Simulation summary

formula	space group	theory	result
Sr3Ga2O6	P21/c	HSEsol	unit cell volume (44 atoms) 734.8 Å³; volume per atom 16.70 Å³
Cd<sub>2</sub>CsBO<sub>3</sub>Cl<sub>2</sub>	R32, rhombohedral	DFT (PBEsol)	unit cell volume (hexagonal axes, Z = 3) 713.6 Å³
InPtLu	P-62m, hexagonal	DFT (r2SCAN)	unit cell volume 186.8 Å³; number of atoms in the cell 9
MgIr5B4	Cmmm	DFT (r2SCAN)	unit cell volume (20 atoms) 255.4 Å³
Ni3S2	R32	B3LYP	unit cell volume (hexagonal axes, Z = 3) 209.1 Å³
ReMo<sub>3</sub>S<sub>8</sub>	Imm2, orthorhombic	PBE+D3(BJ)	unit cell volume 411.8 Å³; number of formula units Z 2; volume per atom 17.16 Å³
AlBN<sub>2</sub>	Cm, monoclinic	SCAN+rVV10	unit cell volume 137.3 Å³; number of formula units Z 4
Co<sub>4</sub>YB<sub>4</sub>	P4<sub>2</sub>/nmc, tetragonal	DFT (r2SCAN)	unit cell volume 173.2 Å³; number of formula units Z 2
L12 Pt<sub>3</sub>Ti	-	DFT (r2SCAN)	unit cell volume (4 atoms) 60.27 Å³
Hf36ZrSi17C18	P-6m2	DFT (r2SCAN)	unit cell volume 1120 Å³; number of formula units Z 1; volume per atom 15.56 Å³
Zn<sub>15</sub>PbO<sub>16</sub>	Cm, monoclinic	B3LYP	unit cell volume (64 atoms) 814.7 Å³
SnIn<sub>2</sub>Ni<sub>2</sub>Sb	P-4m2, tetragonal	hybrid DFT (HSE06)	unit cell volume (6 atoms) 119.0 Å³; volume per atom 19.84 Å³
HoLu3	Pm-3m	DFT (r2SCAN)	unit cell volume 119.2 Å³; number of atoms in the cell 4
SrCa2Ag	P4mm	DFT-LDA	unit cell volume 130.6 Å³; number of formula units Z 1; volume per atom 32.66 Å³
TiFeBiSrO<sub>6</sub>	R3, rhombohedral	DFT (r2SCAN)	unit cell volume (hexagonal axes, 30 atoms) 371.1 Å³
In<sub>2</sub>Ag<sub>3</sub>La	Cmmm, orthorhombic	optB88-vdW	unit cell volume 279.2 Å³; number of atoms in the cell 12; volume per atom 23.26 Å³
ScTe	P63/mmc	hybrid DFT (HSE06)	unit cell volume (Z = 4) 199.8 Å³
PbCO3	Pmmn	PET-OMat-S (machine-learned potential)	unit cell volume 133.8 Å³; number of atoms in the cell 10
Ta<sub>2</sub>Ca<sub>2</sub>BaO<sub>8</sub>	R3m, rhombohedral	MS-B86bl	unit cell volume (hexagonal axes) 634.9 Å³; number of atoms in the cell 39; volume per atom 16.28 Å³
Ta<sub>2</sub>Na<sub>2</sub>O<sub>5</sub>F<sub>2</sub>	P2<sub>1</sub>, monoclinic	DFT (r2SCAN)	unit cell volume (44 atoms) 557.9 Å³; volume per atom 12.68 Å³
GaIn<sub>5</sub>As<sub>6</sub>	P31m, trigonal	PET-MAD-S 1.6 (machine-learned potential)	unit cell volume (Z = 1) 329.1 Å³
Zr<sub>6</sub>Y<sub>2</sub>SO	Fm-3m, cubic	DFT (r2SCAN)	unit cell volume (40 atoms) 883.0 Å³
n = 3 Ruddlesden–Popper Ti<sub>3</sub>Sr<sub>4</sub>O<sub>10</sub>	-	DFT (r2SCAN)	unit cell volume (34 atoms) 429.1 Å³
SbGa3N3As	P3m1	hybrid DFT (HSE06)	unit cell volume (8 atoms) 134.1 Å³; volume per atom 16.76 Å³
Bi<sub>2</sub>AuPt<sub>2</sub>Te<sub>2</sub>	R3m, rhombohedral	DFT-LDA	unit cell volume (hexagonal axes) 502.3 Å³; number of formula units Z 3; volume per atom 23.92 Å³
NaSbO<sub>3</sub>	P4/mbm, tetragonal	DFT (PBE)	unit cell volume (Z = 2) 119.2 Å³
SnHfCu	P6<sub>3</sub>mc, hexagonal	DFT (PBEsol)	unit cell volume (6 atoms) 107.6 Å³; volume per atom 17.94 Å³
Hg<sub>2</sub>MgTe<sub>3</sub>	I-4m2, tetragonal	DFT (PBEsol)	unit cell volume (Z = 2) 409.2 Å³
anti-rutile Ti<sub>2</sub>N	-	DFT-LDA	unit cell volume (6 atoms) 70.53 Å³
rhombohedral graphite (C)	R-3m, rhombohedral	GFN1-xTB (tight binding)	unit cell volume (hexagonal axes) 51.31 Å³; number of atoms in the cell 6; volume per atom 8.553 Å³
InGa2AlAs4	R3m	GFN1-xTB (tight binding)	unit cell volume (hexagonal axes) 571.6 Å³; number of formula units Z 3
hexagonal InNi<sub>2</sub>	-	DFT (r2SCAN)	unit cell volume 81.93 Å³; number of atoms in the cell 6